DFT results

Crystal, Symmetry, Case, Theory, Result
cubic PbRhZrLi, "F-43m, #216", -, MS2, electron effective mass 2.42 m_e
tetragonal NbHf2YO8, "I-4m2, #119", -, HSE06, mean atomic volume 13.4 A^3/atom
hexagonal CrV2C3, "P-6m2, #187", -, r²SCAN, largest site-resolved magnetic moment 0.58 μB; magnetisation μ0M 0.35 T; absolute spin polarisation at the Fermi level 30 %; magnetic energy difference ΔE = E_other − EFM (lowest-energy other order) 24 meV per magnetic atom
tetragonal Tl6SeI4, "P4/mnc, #128", -, r2SCAN+rVV10, elastic stiffness C11 27.3 GPa; elastic stiffness C12 10.0 GPa; elastic stiffness C13 9.4 GPa; elastic stiffness C33 34.1 GPa; elastic stiffness C44 11.1 GPa; elastic stiffness C66 11.9 GPa
Be0.933Ag0.067Se, F-43m, random alloy, r²SCAN, mean atomic volume 17.7 A^3/atom
monoclinic C4H2O4Pb, "P21/c, #14", -, r2SCAN+rVV10, elastic stiffness C11 32.0 GPa; elastic stiffness C12 11.3 GPa; elastic stiffness C13 18.6 GPa; elastic stiffness C22 40.9 GPa; elastic stiffness C23 12.7 GPa; elastic stiffness C33 38.4 GPa
pyrite-type SiN2, -, -, HSE06, calculated lowest direct bandgap 7.32 eV
trigonal CdMg2O3, "P-3m1, #164", -, HSEsol, mean atomic volume 10.3 A^3/atom